When K2LiPdF6 in I4/mmm, tetragonal is calculated with r2SCAN, the net moment is 0.00 μB/atom.

When the (101) surface plane of LaCuMgSe3 in P21/m, monoclinic (Se termination above Mg, from the bulk band edges) is calculated with r2SCAN, the surface ionization energy is 5.14 eV.